Computed values

Formula, Symmetry, Functional, Remark, Result
Si2GeO6, C2, MACE-MPA-0 (machine-learned potential), -, unit cell volume 244.8 Å³; number of atoms in the cell 18
Ti₅W₃CN₃, #44, r2SCAN, -, unit cell volume (Z = 2) 297.8 Å³
ScNiCuSn, #216, mBEEF, -, unit cell volume 248.2 Å³; number of atoms in the cell 16; volume per atom 15.51 Å³
Pt₄AgPdGe₂, #8, r2SCAN, -, unit cell volume (16 atoms) 249.7 Å³
calcite-type zinc carbonate, -, r²SCAN+U, -, unit cell volume (hexagonal axes) 280.2 Å³; number of atoms in the cell 30
ferrous chloride, #166, LDA, -, "unit cell volume (hexagonal axes, 9 atoms) 168.7 Å³"
As₂SeS₂, #14, r²SCAN+rVV10, -, unit cell volume (20 atoms) 482.2 Å³
RbTlS, R3m, MACE-MPA-0 (machine-learned potential), -, unit cell volume (hexagonal axes) 325.1 Å³; number of atoms in the cell 9
wurtzite-derived beryllium silicon nitride, -, PET-OMat-S (machine-learned potential), -, unit cell volume (16 atoms) 136.1 Å³; volume per atom 8.506 Å³
SnSSe, #12, PET-OMat-S+D3(BJ) (machine-learned potential), -, unit cell volume (12 atoms) 291.1 Å³
VIrPb, F-43m, r2SCAN, -, unit cell volume 233.8 Å³; number of atoms in the cell 12
CuGaI₄, #82, LDA, -, unit cell volume 392.3 Å³; number of atoms in the cell 12
BaPtAu₄, #65, SCAN+rVV10, -, unit cell volume (Z = 2) 248.8 Å³; volume per atom 20.73 Å³
Li₂SrSi₂, #139, r2SCAN, -, unit cell volume (10 atoms) 214.0 Å³; volume per atom 21.40 Å³
Cd₃Zn₂Se₄Te, #8, Stillinger-Weber (force field), -, unit cell volume 535.4 Å³; number of formula units Z 2
InCoO₃, #194, MACE-MPA-0 (machine-learned potential), -, unit cell volume 121.5 Å³; number of atoms in the cell 10
elpasolite Cs₂KInF₆, -, LDA, -, unit cell volume 729.3 Å³; number of formula units Z 4; volume per atom 18.23 Å³
CoAu3, Pm-3m, PBEsol, not the ground state, unit cell volume (4 atoms) 62.40 Å³; volume per atom 15.60 Å³
Bi₂Cd₃O₆, #2, r2SCAN, -, unit cell volume (11 atoms) 179.7 Å³; volume per atom 16.34 Å³
CuAl2-type AgIn₂, -, r2SCAN, -, unit cell volume (Z = 4) 269.3 Å³
Co2PtNiAl2, P-4m2, HSE06, doubtful, unit cell volume (6 atoms) 91.27 Å³
orthorhombic SrSnO3, Pnma, PBEsol, -, unit cell volume 264.6 Å³; number of atoms in the cell 20; volume per atom 13.23 Å³
CaYPd₆, #194, r2SCAN, -, unit cell volume 276.0 Å³; number of atoms in the cell 16
FePa₂O₆, #71, r²SCAN+U, -, unit cell volume 223.4 Å³; number of atoms in the cell 18; volume per atom 12.41 Å³
14H-silicon carbide, -, MEAM (force field), -, unit cell volume 289.9 Å³; number of formula units Z 14
MgNiSi, #62, PET-OMat-S (machine-learned potential), -, unit cell volume (12 atoms) 171.7 Å³
Bi2O3, Cmc21, r2SCAN, -, unit cell volume (Z = 4) 329.6 Å³
PbRuO3, Pm-3m, SevenNet-0 (machine-learned potential), -, unit cell volume (5 atoms) 64.08 Å³; volume per atom 12.82 Å³
Sc₂CoZn, #225, r2SCAN, -, unit cell volume 273.9 Å³; number of formula units Z 4; volume per atom 17.12 Å³
TiV₄MoSi₂, #115, r2SCAN, -, unit cell volume (8 atoms) 108.1 Å³
YIn₂Sc₃O₆, #12, HISS, -, unit cell volume 372.5 Å³; number of atoms in the cell 24
ScRuNOF₆, #41, optB86b-vdW, -, unit cell volume (40 atoms) 554.8 Å³